First-principles data

compound	space group	system	theory	remark	result
MgPt2In	I4/mmm	-3% biaxial strain in the (001) plane	LAK	-	density of states within about 0.2 eV of the Fermi level 0.201 states/eV per atom; mean Fermi velocity 12.23 10⁵ m/s
IrNi3Cu4	Cmm2	-	r2SCAN+rVV10	-	density of states within about 0.2 eV of the Fermi level 0.784 states/eV per atom; spin polarisation near the Fermi level -47.97 %; largest spin moment on one atom 0.612 μB
CaLaIrCo	Amm2	-	r²SCAN	-	density of states within about 0.2 eV of the Fermi level 0.644 states/eV per atom; mean Fermi velocity 2.580 10⁵ m/s; spin polarisation near the Fermi level -32.36 %; largest spin moment on one atom 1.209 μB
TiTaMnIr	F-43m	(110) surface, 6.5 Å film	r²SCAN	doubtful	density of states within about 0.2 eV of the Fermi level 0.735 states/eV per atom; spin polarisation near the Fermi level -29.58 %; largest spin moment on one atom 2.978 μB
Zr6InC	R-3	(11-20) surface, 12.8 Å film	r²SCAN	-	density of states within about 0.2 eV of the Fermi level 1.008 states/eV per atom
V4InAlC2	P-6m2	-	MS2	-	density of states within about 0.2 eV of the Fermi level 0.594 states/eV per atom
LaYIrGa	Amm2	(010) surface, 8.3 Å film	r²SCAN	-	density of states within about 0.2 eV of the Fermi level 0.858 states/eV per atom
NbCu2	Immm	-	r²SCAN	-	density of states within about 0.2 eV of the Fermi level 0.424 states/eV per atom; mean Fermi velocity 4.410 10⁵ m/s
GaSb (gallium antimonide)	R-3m	(0001) slab, 14.2 Å thick film	HSE06	-	density of states within about 0.2 eV of the Fermi level 0.493 states/eV per atom
Ca3GaN	Pm-3m	-	vdW-DF3-opt1	-	density of states within about 0.2 eV of the Fermi level 0.754 states/eV per atom
LaErCu2Si2	P-3m1	-	PBEsol	-	density of states within about 0.2 eV of the Fermi level 1.466 states/eV per atom; spin polarisation near the Fermi level -80.48 %; largest spin moment on one atom 2.614 μB
VTa2B2	P4/mbm	at the lattice parameters of VMo2B2	PBEsol	-	density of states within about 0.2 eV of the Fermi level 0.299 states/eV per atom
HfTiCo2Ge4	P4mm	-	HSE06	-	density of states within about 0.2 eV of the Fermi level 0.294 states/eV per atom; shear modulus (Hill average) 92.51 GPa; Young's modulus (Hill average) 228.6 GPa; elastic constant C11 256.7 GPa; elastic constant C12 106.5 GPa; elastic constant C13 89.36 GPa
InAl3N2As2	Cmm2	-	HSE06	-	density of states within about 0.2 eV of the Fermi level 0.175 states/eV per atom
MoAl2Cu	Pmmm	-	HISS	-	density of states within about 0.2 eV of the Fermi level 0.354 states/eV per atom; mean Fermi velocity 7.084 10⁵ m/s
Rh3Co	Pm-3m	-	LDA	-	density of states within about 0.2 eV of the Fermi level 1.754 states/eV per atom; mean Fermi velocity 3.239 10⁵ m/s; spin polarisation near the Fermi level 13.68 %; largest spin moment on one atom 1.591 μB
ErCoC	P42/mmc	+0.8% uniaxial strain along [100]	PBEsol	doubtful	density of states within about 0.2 eV of the Fermi level 1.931 states/eV per atom; energy relative to the unstrained cell 0.932 meV/atom
Ba4AsP	P4/mmm	(101) surface, 13.2 Å film	r2SCAN+D3(BJ)	-	density of states within about 0.2 eV of the Fermi level 0.696 states/eV per atom
Mg3Ir2CuIn3	P-62m	(10-10) surface, 13.2 Å film	PBEsol	doubtful	density of states within about 0.2 eV of the Fermi level 0.408 states/eV per atom
Pd2Se3	R-3	at the lattice parameters of Pd2Te3	MS-PBEl	-	density of states within about 0.2 eV of the Fermi level 0.485 states/eV per atom
MgCa	Pm-3m	-	PBEsol	-	density of states within about 0.2 eV of the Fermi level 0.901 states/eV per atom; shear modulus (Hill average) 15.35 GPa; Young's modulus (Hill average) 38.58 GPa; elastic constant C11 35.16 GPa; elastic constant C12 22.01 GPa; elastic constant C44 26.78 GPa
Y3O	P6322	-	r2SCAN+SOC	-	density of states within about 0.2 eV of the Fermi level 1.170 states/eV per atom
Mg3YTe4	Cmmm	+3% equibiaxial strain in (001)	HSE06	-	density of states within about 0.2 eV of the Fermi level 0.277 states/eV per atom
CoSn2 (cobalt distannide)	I4/mcm	(100) slab, 6.3 Å thick film	LDA	-	density of states within about 0.2 eV of the Fermi level 0.767 states/eV per atom
Cr2FeNi3	P4/mmm	-	r²SCAN	-	density of states within about 0.2 eV of the Fermi level 0.752 states/eV per atom; spin polarisation near the Fermi level 24.38 %; largest spin moment on one atom 2.818 μB